Q: What does r2SCAN meta-GGA give for Y2Lu2As2SbBi [P2/m]?
A: The unit cell volume (Z = 1) is 213.6 Å³.

Q: What does r2SCAN meta-GGA give for Sn8Mg3Ba3 [Immm]?
A: The unit cell volume is 899.9 Å³, the number of formula units Z is 2 and the volume per atom is 32.14 Å³.

Q: What does r2SCAN meta-GGA give for LiGe2N3 [Cc]?
A: The unit cell volume (24 atoms) is 261.6 Å³.

Q: What does DFT (PBEsol) give for NbScSi [P4/nmm]?
A: The unit cell volume is 108.2 Å³, the number of atoms in the cell is 6 and the volume per atom is 18.04 Å³.

Q: What does SevenNet-0 (machine-learned potential) give for MoTiC2 [R-3m]?
A: The unit cell volume (hexagonal axes) is 123.6 Å³ and the number of atoms in the cell is 12.

Task: estimate the r2SCAN meta-GGA result for Zn2Mo3N [P4132].
Answer: unit cell volume 310.6 Å³ and number of atoms in the cell 24

Task: estimate the r2SCAN meta-GGA result for KLaO2 [R-3m].
Answer: unit cell volume (hexagonal axes, 12 atoms) 223.2 Å³

Task: estimate the r2SCAN+U+rVV10 result for FePO4·H2O [C2/c].
Answer: unit cell volume 344.5 Å³, number of formula units Z 4 and volume per atom 9.570 Å³

Task: estimate the Stillinger-Weber (force field) result for ordered ZnS0.75Te0.25 [P3m1].
Answer: unit cell volume (8 atoms) 177.6 Å³

Q: What does DFT (PBEsol) give for IrCs2ClBr5 [I4mm]?
A: The unit cell volume is 576.3 Å³ and the number of formula units Z is 2.

Q: What does r2SCAN+U give for beta-VTeO4?
A: The unit cell volume (24 atoms) is 325.2 Å³.

Task: estimate the DFT (PBEsol) result for SnNa2BeS4 [I-4].
Answer: unit cell volume 353.4 Å³ and number of atoms in the cell 16